Calculated properties

* Ru(10-10)/SnS monolayer contact: r²SCAN+rVV10 (remark: the sheet didn't stay whole) energy per unit area to separate the interface into unrelaxed slabs 2.81 J m-2, interlayer distance 1.61 Å, work function Φ of the contact 4.89 eV, vacuum level change (sheet-covered minus bare surface) -1.20 eV
* Cr(100)/PdSe2 monolayer contact: r²SCAN+rVV10 (remark: the sheet didn't stay whole) energy per unit area to separate the interface into unrelaxed slabs 5.85 J m-2, interlayer distance 1.38 Å, work function Φ of the contact 4.13 eV, vacuum level change (sheet-covered minus bare surface) 1.36 eV
* HfTe2/GaS monolayer contact: r²SCAN+rVV10 energy per unit area to separate the interface into unrelaxed slabs 0.216 J m-2, interlayer distance 3.632 Å, work function Φ of the contact 4.865 eV, vacuum level change (sheet-covered minus bare surface) -0.060 eV
* TaC(100)/PtSe2 monolayer contact: r²SCAN+rVV10 energy per unit area to separate the interface into unrelaxed slabs 1.168 J m-2, interlayer distance 2.729 Å, work function Φ of the contact 3.651 eV, vacuum level change (sheet-covered minus bare surface) 1.009 eV
* monolayer PtSe2 on Nb2CS2: r²SCAN+rVV10 energy per unit area to separate the interface into unrelaxed slabs 0.306 J m-2, interlayer distance 3.262 Å, work function Φ of the contact 5.754 eV, vacuum level change (sheet-covered minus bare surface) -0.285 eV
* Ag(111)/SnO monolayer contact: r²SCAN+rVV10 energy per unit area to separate the interface into unrelaxed slabs 0.815 J m-2, interlayer distance 2.531 Å, work function Φ of the contact 4.525 eV, vacuum level change (sheet-covered minus bare surface) -0.957 eV
* MoSi2(110)/MoTe2 monolayer contact: r²SCAN+rVV10 energy per unit area to separate the interface into unrelaxed slabs 0.867 J m-2, interlayer distance 2.853 Å, work function Φ of the contact 4.181 eV
* monolayer PbI2 on Zn(0001): r²SCAN+rVV10 energy per unit area to separate the interface into unrelaxed slabs 0.260 J m-2, interlayer distance 3.531 Å, work function Φ of the contact 4.337 eV, vacuum level change (sheet-covered minus bare surface) -0.188 eV